We ran PET-MAD-S 1.6 (machine-learned potential) on Ta2W3Nb2 (R-3m) and found that its bulk modulus B$_{0}$ is 171 GPa. We ran MACE-MPA-0 (machine-learned potential) on LaMoO$_{4}$ (C2/c, no. 15) and found that its bulk modulus B$_{0}$ is 115 GPa.